Computed values

r2SCAN predicts that ScMgHfFe [P4mm] has a reflectance (λ = 450 nm) of 51 %, a reflectance (λ = 550 nm) of 55 %, a reflectance (λ = 633 nm) of 54 % and a reflectance (λ = 650 nm) of 55 %.
r2SCAN predicts that rhombohedral Fe3Co3Si2 [No. 160] has a reflectance (λ = 450 nm) of 60 %, a reflectance (λ = 550 nm) of 59 %, a reflectance (λ = 633 nm) of 54 % and a reflectance (λ = 650 nm) of 54 %.
r2SCAN gives Ba2Ag3Au4In [P-4m2] a reflectance (λ = 450 nm) of 63 %, a reflectance (λ = 550 nm) of 63 %, a reflectance (λ = 633 nm) of 66 % and a reflectance (λ = 650 nm) of 65 %.
r2SCAN predicts that tetragonal Sr2ZnGa4Ge3 [No. 115] has a reflectance (λ = 450 nm) of 60 %, a reflectance (λ = 550 nm) of 63 %, a reflectance (λ = 633 nm) of 61 % and a reflectance (λ = 650 nm) of 61 %.
r2SCAN predicts that hexagonal Sr5Al5Sn [No. 187] has a reflectance (λ = 450 nm) of 52 %, a reflectance (λ = 550 nm) of 54 %, a reflectance (λ = 633 nm) of 54 % and a reflectance (λ = 650 nm) of 53 %.
r2SCAN gives cubic ScTaRh6 [No. 225] a reflectance (λ = 450 nm) of 59 %, a reflectance (λ = 550 nm) of 57 %, a reflectance (λ = 633 nm) of 60 % and a reflectance (λ = 650 nm) of 62 %.
r2SCAN gives tetragonal MgNb2Ir2 [No. 127] a reflectance (λ = 450 nm) of 54 %, a reflectance (λ = 550 nm) of 54 %, a reflectance (λ = 633 nm) of 54 % and a reflectance (λ = 650 nm) of 54 %.
r2SCAN predicts that tetragonal Co4Ir [No. 87] has a reflectance (λ = 450 nm) of 58 %, a reflectance (λ = 550 nm) of 64 %, a reflectance (λ = 633 nm) of 62 % and a reflectance (λ = 650 nm) of 63 %.
r2SCAN gives Y3Mg3IrCuAg [P-6] a reflectance (λ = 450 nm) of 54 %, a reflectance (λ = 550 nm) of 55 %, a reflectance (λ = 633 nm) of 62 % and a reflectance (λ = 650 nm) of 61 %.
r2SCAN gives hexagonal La3RhSn3Ge2 [No. 189] a reflectance (λ = 450 nm) of 52 %, a reflectance (λ = 550 nm) of 53 %, a reflectance (λ = 633 nm) of 49 % and a reflectance (λ = 650 nm) of 49 %.
r2SCAN gives monoclinic MgZn3Ga [No. 11] a reflectance (λ = 450 nm) of 79 %, a reflectance (λ = 550 nm) of 76 %, a reflectance (λ = 633 nm) of 74 % and a reflectance (λ = 650 nm) of 74 %.
r2SCAN predicts that orthorhombic Mg2RuRhAs2 [No. 72] has a reflectance (λ = 450 nm) of 37 %, a reflectance (λ = 550 nm) of 37 %, a reflectance (λ = 633 nm) of 36 % and a reflectance (λ = 650 nm) of 37 %.
r2SCAN gives trigonal SrMgZn2Ga2 [No. 164] a reflectance (λ = 450 nm) of 63 %, a reflectance (λ = 550 nm) of 59 %, a reflectance (λ = 633 nm) of 58 % and a reflectance (λ = 650 nm) of 59 %.
r2SCAN+rVV10 predicts that rhombohedral La8SiTe4S3 [No. 166] has a reflectance (λ = 450 nm) of 26 %, a reflectance (λ = 550 nm) of 22 %, a reflectance (λ = 633 nm) of 20 % and a reflectance (λ = 650 nm) of 21 %.
r2SCAN gives orthorhombic Y2Ag2Si3 [No. 63] a reflectance (λ = 450 nm) of 48 %, a reflectance (λ = 550 nm) of 50 %, a reflectance (λ = 633 nm) of 51 % and a reflectance (λ = 650 nm) of 51 %.
r2SCAN predicts that tetragonal Ni4Zn [No. 87] has a reflectance (λ = 450 nm) of 62 %, a reflectance (λ = 550 nm) of 67 %, a reflectance (λ = 633 nm) of 67 % and a reflectance (λ = 650 nm) of 68 %.
r2SCAN gives ZrNi4Cd [F-43m] a reflectance (λ = 450 nm) of 48 %, a reflectance (λ = 550 nm) of 49 %, a reflectance (λ = 633 nm) of 62 % and a reflectance (λ = 650 nm) of 63 %.
r2SCAN gives rhombohedral HfTi2C [No. 166] a reflectance (λ = 450 nm) of 45 %, a reflectance (λ = 550 nm) of 39 %, a reflectance (λ = 633 nm) of 41 % and a reflectance (λ = 650 nm) of 40 %.
r2SCAN gives orthorhombic SrRhSi2 [No. 63] a reflectance (λ = 450 nm) of 32 %, a reflectance (λ = 550 nm) of 38 %, a reflectance (λ = 633 nm) of 50 % and a reflectance (λ = 650 nm) of 51 %.
r2SCAN predicts that monoclinic La11Ni4Ge6 [No. 12] has a reflectance (λ = 450 nm) of 48 %, a reflectance (λ = 550 nm) of 49 %, a reflectance (λ = 633 nm) of 50 % and a reflectance (λ = 650 nm) of 50 %.
r2SCAN predicts that CaMoRuP2 [I-4m2] has a reflectance (λ = 450 nm) of 42 %, a reflectance (λ = 550 nm) of 41 %, a reflectance (λ = 633 nm) of 43 % and a reflectance (λ = 650 nm) of 44 %.
r2SCAN predicts that rhombohedral Sc4Pd2AgAu [No. 166] has a reflectance (λ = 450 nm) of 26 %, a reflectance (λ = 550 nm) of 35 %, a reflectance (λ = 633 nm) of 56 % and a reflectance (λ = 650 nm) of 59 %.
r2SCAN predicts that Ca2Pd3AuSi4 [P-4m2] has a reflectance (λ = 450 nm) of 42 %, a reflectance (λ = 550 nm) of 53 %, a reflectance (λ = 633 nm) of 63 % and a reflectance (λ = 650 nm) of 63 %.
r2SCAN gives SrNiRh2Ga4 [R-3m] a reflectance (λ = 450 nm) of 44 %, a reflectance (λ = 550 nm) of 49 %, a reflectance (λ = 633 nm) of 62 % and a reflectance (λ = 650 nm) of 63 %.